monoclinic PaPd3Na4O8 (C2/m) was studied in DFT (r2SCAN), where its calculated SOC-corrected band gap equals 0.00 eV. Cu2Mg(PO4)2 (P1) (at 300 K) was studied in DFT (r2SCAN), where its κL equals 5.9 W/mK, its monoisotopic lattice thermal conductivity equals 6.0 W/mK, its lattice thermal conductivity at a grain size of 100 nm equals 3.9 W/mK, its thermal diffusivity due to phonons equals 2.4 mm²/s, its heat capacity at constant volume (Cv) equals 2.52 MJ/(m³ K) and its specific-heat-weighted anharmonic phonon linewidth in percent of frequency equals 1.8. orthorhombic ordered MgGe0.5Si0.5N2 (Pmn21) (at 300 K) was studied in DFT (r2SCAN), where its phonon thermal conductivity in the a direction inside one 100 nm grain equals 28 W/mK, its b-axis κph within one 100 nm crystallite equals 14 W/mK and its lattice thermal conductivity along the c axis within a single 100 nm grain equals 22 W/mK. rhombohedral Zn12Cu6Ni (R-3) was studied in DFT (r2SCAN), where its hyperbolic bandwidth equals 0.00 eV and its average interband dielectric loss factor ε″ over the 800–2500 nm band equals 42. monoclinic CrZn2Cs2Te4 (C2/m) was studied in r²SCAN+rVV10 shifted to the HSE06 gap, where its long-wavelength refractive index equals 2.42, its clamped-ion dielectric permittivity ε(∞) equals 5.84, its n at 589 nm equals 2.60, its long-wavelength birefringence equals 0.119, its birefringence value (Δn) at λ = 589 nm equals 0.178 and its optical absorption edge at 1 μm⁻¹ (direct transitions only) equals 2.83 eV. C replacing O in triclinic Hg2P2O7·2H2O (P-1) (site 2i at 0.16 0.76 0.02) was studied in r²SCAN with HSE06 band edges, where its double donor level (+2/+1) above Ev equals 1.69 eV, its double donor level (+2/+1) below Ec equals 2.08 eV, its donor level (+1/0) above Ev equals 1.76 eV, its donor ionization energy (+1/0) equals 2.02 eV, its transition level (0/-2) above Ev equals 2.59 eV and its transition level (0/-2) below Ec equals 1.19 eV. tetragonal MgGeSb2 (I-42d) was studied in r²SCAN+rVV10, where its E above hull equals 94 meV atom⁻¹, its cohesive energy of the solid equals 2.98 eV atom⁻¹, its theoretical density equals 4.55 g cm⁻³ and its SOC-corrected formation energy equals -0.112 eV atom⁻¹. Within DFT (r2SCAN), Nd3Si2S8I (C2/c) (remark: without LO-TO splitting) is found to have a highest optical phonon frequency at Γ of 572 cm⁻¹. Within DFT (r2SCAN), Ba2AgIrO6 (Fm-3m) is found to have a highest O NQR frequency of 2.02 MHz. cubic Mg5Sc3 (Im-3m) was studied in DFT (r2SCAN), where its ΔHf equals -0.04 eV atom⁻¹. monoclinic AuCs8Cl3 (C2/m) was studied in r²SCAN+rVV10, where its number of electrons outside the atoms per formula unit equals 0.82. tetragonal RhPdAgF6 (P42nm) was studied in r²SCAN shifted to the HSE06 gap, where its calculated onset–gap separation (E_onset − E_gap) equals 0.01 eV, its optical absorption edge at 10 μm⁻¹ (direct transitions only) equals 2.11 eV, its direct contribution to the absorption coefficient at 589 nm equals 9.4 per μm and its theoretical maximum power conversion efficiency of a 0.5 μm thick solar cell from direct absorption equals 22.7 %. Within r²SCAN+rVV10, KCu2TaSe4 (Ama2) is found to have a rigidity modulus of 12.2 GPa, an elastic modulus of 31.9 GPa, a Poisson ratio of 0.30, a theoretical density of 5.44 g cm⁻³, a bulk modulus of elasticity of 26.3 GPa and a universal elastic anisotropy (AU) of 1.1. Within r²SCAN+rVV10, tetragonal ZrSiS(001) covered by rhombohedral MoB2(10-11) is found to have an interface separation energy of 2.02 J/m^2, a shortest film–substrate distance of 1.91 Å and a work function difference (MoB2 minus ZrSiS) of -0.35 eV. Pt12AgGa3 (P4/mmm) was studied in DFT (r2SCAN), where its calculated SOC-corrected band gap equals 0.00 eV. Within HSE06 with spin–orbit coupling, cubic SnCoNb (F-43m) is found to have a ratio of electrical conductivity to relaxation time at 900 K without doping of 0.0045 ×10¹⁸ per Ω m s.